Calculated properties

Calculations on ScV2Ge in P42/n with DFT (r2SCAN) yield a net magnetic moment of 0.00 μB/formula unit.
Calculations on Hf3VS2Se6 in Cm, #8 with r²SCAN+D3(BJ)-ATM (remark: another spin order may be lower) yield a magnetic moment of 1.09 μB/formula unit.
Calculations on MgSc3Mn2 in P4/mmm, #123 with DFT (r2SCAN) (remark: doubtful: it relaxed to a cell whose proportions differ from the given one's by over 8%; another spin order may be lower) yield a total magnetic moment of 6.12 μB/formula unit.
Calculations on Pb7O4(BO3)Br3 in C2/c with DFT (r2SCAN) yield a net magnetic moment per formula unit of 0.00 μB.
With DFT (r2SCAN), we obtain for CeSn3 in Pm-3m a magnetic moment per formula unit of 1.05 μB.
With r²SCAN+rVV10, we obtain for SnNb2O5 in P2/c (remark: the magnetic order is undecided) a net moment of 0.00 μB/formula unit.
Calculations on MnNiAgGe in F-43m, #216 with AM05 (remark: another spin order may be lower) yield a total spin moment of 4.00 μB per formula unit.
Calculations on Rb4O in Pbam, #55 with optB86b-vdW yield a magnetic moment of 0.00 μB/formula unit.
Calculations on ScMgAg2 in Fm-3m, #225 with DFT (r2SCAN) yield a magnetic moment of 0.00 μB per formula unit.
With DFT (r2SCAN), we obtain for Na2LaCeSn2 in P-6m2, #187 a total spin moment of 0.00 μB per formula unit.
With r²SCAN+rVV10, we obtain for MnVO3(SO4) in P2_1, #4 (remark: the magnetic order is undecided) a magnetic moment of 4.0 μB/formula unit.
With DFT (r2SCAN), we obtain for BaSrMnZn2As2O2 in I4mm, #107 a total spin moment of 0.00 μB per formula unit.
Calculations on SrCa7Sn16O40 in Fmm2, #42 with hybrid DFT (HSE06) yield a total spin moment of 0.00 μB per formula unit.
With DFT (LDA), we obtain for iron monoarsenide in P6_3/mmc, #194 (remark: other calculations of this phase find no net moment) a net moment of 0.88 μB per formula unit.
Calculations on NaLi3Mn2Br4Cl4 in Pm, #6 with SCAN (remark: another spin order may be lower) yield a total magnetic moment per formula unit of 10.00 μB.
Calculations on LiMn2NS in P4/mmm, #123 with DFT (r2SCAN) yield a total spin moment of 0.00 μB per formula unit.
Calculations on ZrTiCu2 in Fm-3m, #225 with DFT (r2SCAN) yield a net moment of 1.83 μB/formula unit.
With r²SCAN+rVV10, we obtain for Ge2MoS7 in C2/m, #12 a magnetic moment of 0.00 μB per formula unit.
Calculations on LiMg6CrO8 in P4/mmm, #123 with DFT (PBEsol) (remark: other calculations of this phase find no net moment) yield a total magnetic moment of 3.00 μB per formula unit.
Calculations on BaAgAs in P63/mmc with hybrid DFT (HSE06) yield a total magnetic moment of 0.00 μB per formula unit.
Calculations on V3FeRu4 in R-3m, #166 with DFT (r2SCAN) yield a total magnetic moment per formula unit of 2.93 μB.
Calculations on Lu2NiPd in Fm-3m, #225 with DFT (r2SCAN) yield a net moment of 0.00 μB/formula unit.
Calculations on YNbF6 in Cmmm, #65 with DFT (r2SCAN) yield a total magnetic moment of 0.00 μB per formula unit.
With r²SCAN+rVV10, we obtain for C16H14FeN5O3S in P-1, #2 a net magnetic moment of 0.00 μB per formula unit.
Calculations on MgSi2O5 in Ccc2, #37 with DFT (r2SCAN) yield a total magnetic moment of 0.00 μB per formula unit.
With PBE+U, we obtain for Fe3O4 in Pmma a total magnetic moment of 0.00 μB/formula unit.
Calculations on LaAgF4 in P-6, #174 with HSEsol yield a magnetic moment per formula unit of 0.00 μB.
Calculations on LiAg2UCl8 in P2/m, #10 with r²SCAN+rVV10 yield a total magnetic moment of 0.00 μB per formula unit.
With PBEsol+SOC, we obtain for Ca2VO4 in I4/mmm (remark: other calculations of this phase find no net moment) a magnetic moment of 0.78 μB per formula unit.
Calculations on Ba5Pt2Ga2O5 in P4/nmm, #129 with DFT (r2SCAN) yield a magnetic moment of 0.00 μB per formula unit.
With DFT (r2SCAN), we obtain for LiWO3 in R3c, #161 a net magnetic moment of 0.00 μB per formula unit.
With DFT (r2SCAN), we obtain for SrCaGa2Al2 in P-6m2, #187 a total spin moment per formula unit of 0.00 μB.